Sb2SSe2 (R-3m, No. 166), atomically thin sheet, layer count 1 / r2SCAN+D3(BJ) / cleavage energy Ecl 0.3 J m⁻²